We ran r2SCAN with HSE06 band edges on an As_Ga center in CuAu-ordered Ga2AsP (P-4m2, #115) (remark: further charges may be stable) and found that its unpaired electron count at charge +2 is 0.00, its unpaired electron count at charge +1 is 1 and its unpaired electron count at charge 0 is 0.00.
We ran SOGGA on HgCdSeTe (P3m1, #156) (uniaxial strain ε = +1.2% along [1-100]) and found that its calculated VBM–CBM gap is 0.00 eV.
We ran r2SCAN on BePtF6 (R-3, #148) and found that its electron eff. mass (ab plane) is 9.4 m₀ and its electron effective mass me* along the c direction is 3.3 m₀.
When Ba3Ti2VO8 (P-3m1, #164) is calculated with r2SCAN+U, the Weiss temperature is -25 K.
We ran r2SCAN on Mn2Au(001) (I4/mmm, #139) (terminated by a half layer of Au over Mn) and found that its outward displacement of the outermost Au atoms relative to the slab centre is -0.19 Å.
When β-beryllium hydroxide is calculated with r2SCAN, the energy above hull (E_hull) is 0.0 meV/atom, the E_coh is 4.66 eV atom⁻¹ and the ρ_calc is 1.97 g/cc. In experiments on it, the cohesive energy is 517.98 kcal/mol (single crystal, atomization enthalpy at 298.15 K) and the density is 1.92 g/cm³ (behoite (β), natural mineral).
We ran r2SCAN on Ba3Ca2Si2N6 (C2/c) and found that its Ba-projected mean phonon frequency is 100 cm⁻¹, its Ca-projected mean phonon frequency is 216 cm⁻¹, its Si-projected mean phonon frequency is 492 cm⁻¹ and its N-projected mean phonon frequency is 466 cm⁻¹.
We ran r2SCAN on Sr2UVS6 (P-1, #2) and found that its mean atomic volume is 23.5 Å³/atom.